Computed values

Formula; Space group; Theory; Volume-normalised absorption cross-section of a small spherical particle in water over 400–700 nm [μm²/μm³]; Volume-normalised absorption cross-section of a small spherical particle in water over 700–1350 nm [μm²/μm³]
AlZnMg14; P4/mmm; r²SCAN; 4.6; 1.1
NiCo2Sc3; P4/mmm; r²SCAN; 14; 7.9
AuRhCaSi2; I-4m2; r²SCAN; 26; 6.0
RhRuLa6; R-3; r²SCAN; 18; 4.9
Pd2Rh5Cr; I4/mmm; r²SCAN; 7.9; 2.1
Ru2CoLa8; C2/m; r²SCAN; 17; 4.6
Ga5Rh6Si; Immm; r²SCAN; 16; 6.7
Au3Ba2Ge; Pmm2; r²SCAN; 23; 7.9